{"formula": "Ti6ON5", "sg": "C2/m", "case": "neutral N vacancy, N-rich", "xc": "r2SCAN meta-GGA", "ΔEf [eV]": 3.22}